| compound | symmetry | case | method | remark | result |
|---|---|---|---|---|---|
| yttrium platinum nitride (Y2PtN2) | I4/mmm, tetragonal | - | DFT (r2SCAN) | - | centroid of the Y-projected phonon DOS 183 1/cm; centroid of the Pt-projected phonon DOS 101 1/cm; centroid of the N-projected phonon DOS 466 1/cm |
| copper indium fluoride (Cu2InF8) | I422, tetragonal | - | DFT (r2SCAN) | - | nearest-neighbour bond length d(Cu–F) 1.82 angstrom; nearest-neighbour bond length d(In–F) 2.18 angstrom |
| Y2FeC4 | Ibam | - | DFT (r2SCAN) | - | elastic stiffness C11 313 GPa; elastic stiffness C12 138 GPa; elastic stiffness C13 50.7 GPa; elastic stiffness C22 195 GPa; elastic stiffness C23 68.7 GPa; elastic stiffness C33 354 GPa |
| Hf-Zn-In compound Hf3ZnIn2 | P4/mmm, tetragonal | - | DFT (r2SCAN) | - | worst-axis ρ0λ 57.5 ×10⁻¹⁶ Ω m² |
| GdZnTl | P63/mmc | - | DFT (r2SCAN) | the magnetic order is undecided | largest atomic magnetic moment 7.26 μ_B; magnetic polarization J 1.25 T; Fermi-level spin polarization magnitude 9 %; energy change from FM to the most stable non-FM ordering 4 meV per magnetic atom |
| thorium telluride (Th7Te12) | P-6, hexagonal | - | r2SCAN+rVV10 | - | avg. Bader vol. (Th) 24.5 Å³; avg. Bader vol. (Te) 35.0 Å³ |
| C10H12AgF4N2NbO3 | Cmme | - | r2SCAN+rVV10 | - | electron effective mass along the c axis 0.59 m_0; effective mass of electrons along the crystallographic b axis 9.7 m_0 |
| MoMn2P12 | C2/c | - | DFT (r2SCAN) | - | root-mean-square displacement of phosphorus atoms along a at 298 K 0.061 angstrom; b-axis RMS displacement of P at 298 K 0.060 angstrom; root-mean-square displacement of phosphorus along the c axis at 298 K 0.060 angstrom |
| Sr2Ag4SbAs3 | P-4m2, tetragonal | - | DFT (r2SCAN) | - | bulk modulus K 64 GPa |
| Zn4P6ON12 | I-43m, cubic | lithium-for-zinc substitution (LiZn) | r2SCAN with HSE06 band edges | - | no. of unpaired electrons for defect charge 0 1; no. of unpaired electrons for defect charge -1 0.00 |
| amorphous (Zr0.57Si0.43)O2 | - | - | r2SCAN with HSE06's shift | a learned potential made the glass | computed band gap energy by the Tauc method 5.425 eV; index of refraction at 633 nm 1.874 |
| yttrium scandium iridium germanide (YScIr2Ge4) | Immm, orthorhombic | - | DFT (r2SCAN) | - | elastic stiffness C11 199 GPa; elastic stiffness C12 69.2 GPa; elastic stiffness C13 112 GPa; elastic stiffness C22 284 GPa; elastic stiffness C23 99.8 GPa; elastic stiffness C33 203 GPa |
| MnS6Br2 | C2/m, monoclinic | - | r2SCAN+rVV10 | - | energy above the hull (EAH) 46 meV atom⁻¹; cohesion energy 3.13 eV per atom; crystallographic density Dx 3.14 g/cm³ |
| R-3m SrZrN2(10-14) on C2221 Y3TaO7(110) | - | - | r2SCAN+rVV10 | - | interface separation energy 1.33 J m-2; minimum atom–atom distance between film and substrate 2.23 angstrom |
| chromium gallium carbide (Cr3GaC) | Pm-3m, cubic | - | DFT (r2SCAN) | - | elastic stiffness C11 354 GPa; elastic stiffness C12 38.3 GPa; elastic stiffness C44 108 GPa |
| Mg2ZnF6 | Pnnm | holes | r2SCAN + SOC | The holes are so heavy that they may hop rather than move in bands, which the calculation assumes | thermopower at 900 K for a doping level of 1e+18 cm⁻³ 850 μV/K; thermopower at 900 K for a doping level of 1e+19 cm⁻³ 651 μV/K; thermopower at 900 K for a doping level of 1e+20 cm⁻³ 452 μV/K; thermopower at 900 K for a doping level of 1e+21 cm⁻³ 251 μV/K |
| NiB2S4O16 | C2/c | - | r2SCAN+U and HSE06 | - | strongest infrared line wavenumber 893 1/cm; IIR of the strongest band 3476 km/mol; total integrated IR intensity 17948 km/mol; maximum polar-mode LO frequency ωLO 1422 1/cm |
| strontium manganese oxide (Sr3MnO5) | P21/m, monoclinic | - | r2SCAN+U | - | crystallographic density Dx 5.16 g/cm³; E_hull (compound itself excluded from the hull) 69 meV atom⁻¹ |
| wurtzite AlN | P63mc | La on Al's site, in the growth that favours it most | r2SCAN with HSE06 band edges | further charges may be stable | charge-state +1 formation energy (EF at the VB maximum) 2.23 eV; charge-state 0 formation energy (EF at the VB maximum) 3.13 eV; charge-state -1 formation energy (EF at the VB maximum) 8.99 eV; charge-state -2 formation energy (EF at the VB maximum) 15.28 eV |
| PbTiO3/KNbO3 heterostructure, strained to SrTiO3 (001) | - | - | a dielectric-dependent hybrid + SOC | - | VBO (PbTiO3 relative to KNbO3) 1.111 eV; computed band gap Eg of PbTiO3 2.410 eV; computed band gap Eg of KNbO3 2.983 eV |
| zirconium copper carbide (Zr7CuC6) | R-3, rhombohedral | - | DFT (r2SCAN) | - | mean atomic volume 13.8 Å³ per atom |
| hafnium germanide (HfGe) | I41/amd, tetragonal | - | DFT (r2SCAN) | - | net spin moment 0.00 μB/atom |
| Bi3Se3S | P21/m, monoclinic | - | r2SCAN+rVV10 | - | number of electrons in occupied 6s states per Bi atom 2.0; EF-referenced center of mass of the occupied Bi 6s partial DOS -11.38 eV; number of electrons in occupied 6p states per Bi atom 2.4; number of electrons in occupied 4p states per Se atom 4.5; EF-referenced center of mass of the occupied Se 4p partial DOS -3.31 eV; number of electrons in occupied 3p states per S atom 4.6 |
| AsS | Pbcn | interstitial H, in the growth that favours it most | r2SCAN+rVV10 with HSE06 band edges | - | charge-state +1 formation energy (EF at the VB maximum) 0.67 eV; charge-state -1 formation energy (EF at the VB maximum) 2.30 eV |
| magnesium zinc sulfide (MgZn3S4) | P-43m, cubic | zinc vacancy (VZn) | r2SCAN with HSE06 band edges | further charges may be stable | (3+/2+) triple donor level above the valence band 0.20 eV; (3+/2+) triple donor level below the conduction band 3.37 eV; (2+/0) transition level above the valence band 0.63 eV; (2+/0) transition level below the conduction band 2.94 eV; (−/2−) double acceptor level above the valence band 1.56 eV; (−/2−) double acceptor level below the conduction band 2.00 eV |
| Hf-Nb-Sn compound Hf6NbSn2 | P-62m, hexagonal | - | DFT (r2SCAN) | - | bulk modulus K 112 GPa |
| Y8CAs3Se3 | R-3m, rhombohedral | - | r2SCAN+rVV10 | - | Vzz(Se) -2.00 ×10²¹ V/m²; quadrupole asymmetry parameter for selenium 0.02 |
| cubic TiN(100)/cubic SrN2O6(100) interface | - | - | r2SCAN+rVV10 with HSE06 band edges | this method failed a lab check: a barrier's change between two metals on one substrate | Schottky barrier Φn 0.695 eV; Schottky barrier Φp 5.09 eV |
| silver magnesium fluoride (AgMgF3) | Pnma, orthorhombic | - | DFT (r2SCAN) | - | computed bandgap energy 2.75 eV |
| barium iron niobate | P63/mmc, hexagonal | - | r2SCAN+U | - | maximum phonon frequency 808 1/cm; average phonon frequency 297 1/cm; Debye temperature ΘD based on the mean phonon frequency ⟨ω⟩ 569 K; maximum phonon gap width Δω_max 43 1/cm; ZPVE 55.2 meV atom⁻¹; cv at 298 K 0.395 kJ/(kg K) |
| Tl3SnBr6 | R-3 | - | r2SCAN+rVV10 | - | Vzz(Tl) 10.8 ×10²¹ V/m²; quadrupole asymmetry parameter for thallium 0.30 |
| FeSi15H14 | P1, triclinic | manganese-for-iron substitution (MnFe) | r2SCAN, against HSE06's band edges | - | defect donor level below the conduction band edge 1.89 eV; acceptor ionization energy ΔEA from the valence band edge 0.84 eV; distance of the deepest charge transition level from the closer band edge 0.84 eV; acceptor-related photoluminescence band maximum ħω_max 0.94 eV; classical carrier capture barrier ΔEb 0.52 eV |